First-principles data

Crystal, Symmetry, System, Theory, Remark, Result
HgBeTe2, I-42d, Al_Be defect, HSE, -, transition level above valence band (+1/0) 1.89 eV; transition level below conduction band (+1/0) 0.02 eV
Zn3TeS2, Cc, Vac_Te defect, DD-RSH-CAM, -, transition level above valence band (+2/0) 1.54 eV; transition level below conduction band (+2/0) 1.55 eV
gallium nitride (GaN), -, C_N-Mn_Ga, r²SCAN, -, transition level above valence band (+1/0) 1.14 eV; transition level above valence band (0/-1) 1.54 eV; transition level above valence band (-1/-2) 2.76 eV
SrCaNF, R3m, Co_Ca defect, DD-RSH-CAM, -, transition level above valence band (+2/+1) 0.21 eV; transition level below conduction band (+2/+1) 3.50 eV; transition level above valence band (+1/0) 1.63 eV; transition level below conduction band (+1/0) 2.09 eV; transition level above valence band (0/-1) 3.47 eV; transition level below conduction band (0/-1) 0.25 eV
Bi3ScO6, R-3, Sc_i defect, r2SCAN with HSE06 band edges, further charges may be stable, transition level above valence band (+3/+1) 2.20 eV; transition level below conduction band (+3/+1) 1.26 eV
SrZr(PO4)2, P-1, O_i defect, r2SCAN with HSE06 band edges, -, transition level above valence band (+2/+1) 0.30 eV; transition level below conduction band (+2/+1) 5.80 eV; transition level above valence band (+1/0) 1.64 eV; transition level below conduction band (+1/0) 4.45 eV; transition level above valence band (0/-2) 3.26 eV; transition level below conduction band (0/-2) 2.84 eV
Mg(NH3)2Cl2, C2/m, Cl vacancy, HSE, "The perfect crystal gains by a distortion that a defect or a carrier set off in another calculation, so it is probably unstable at 0 K, and these numbers are for the undistorted form", transition level above valence band (+1/0) 4.85 eV; transition level below conduction band (+1/0) 1.52 eV; transition level above valence band (0/-1) 5.50 eV; transition level below conduction band (0/-1) 0.87 eV
TeSe2, R-3m, Sb_Te defect, r2SCAN+rVV10 with HSE06 band edges, further charges may be stable, transition level above valence band (+1/-1) 0.25 eV; transition level below conduction band (+1/-1) 0.15 eV